tetragonal CoPt(101)/monoclinic Ta₂Te₃(20-1) by r2SCAN+rVV10 -> work of separation (WoS) 1.13 J/m², shortest nearest-neighbor distance across the interface 2.55 Å, V_CPD 0.328 eV
SrHCl [P4/nmm], electrons by r2SCAN with spin–orbit coupling -> Seebeck coefficient at 300 K and a carrier concentration of 1e+18 cm⁻³ -419 μV/K, Seebeck coefficient at 300 K and a carrier concentration of 1e+19 cm⁻³ -227 μV/K, Seebeck coefficient at 300 K and a carrier concentration of 1e+20 cm⁻³ -76 μV/K
Rb₂CuTaSe₄ [Fddd, #70] by TASK -> theoretical band gap 2.66 eV
LaFe₈Si₅ [I4/mcm, #140] by r²SCAN -> ΔHf -0.32 eV per atom
V6PtSn [Pm-3] by r²SCAN -> occupation n_3d per V atom 4.0, centre of gravity of the occupied V 3d states with respect to the Fermi energy -1.66 eV, occupation n_5d per Pt atom 8.7, centre of gravity of the occupied Pt 5d states with respect to the Fermi energy -4.55 eV, occupation n_5s per Sn atom 1.3, centre of gravity of the occupied Sn 5s states with respect to the Fermi energy -8.90 eV
Sc2GeTe [R3m] by HISS -> volume per atom 23.6 Å3/atom
PmRhH₆ [R-3m, #166] by r²SCAN -> density of states effective mass for electrons 2.1 m_0, NC (300 K) 7.6e+19 cm⁻³, energy separation to the next conduction band 2.19 eV, hole mass 0.34 m_0, valence-band density-of-states effective mass 0.60 m_0, NV (300 K) 1.2e+19 cm⁻³
In₆WO₁₂ [R-3, #148], point defect Cr_In by DD-RSH-CAM -> (0/-1) CTL above the VBM 4.27 eV, (0/-1) CTL below the CBM 0.42 eV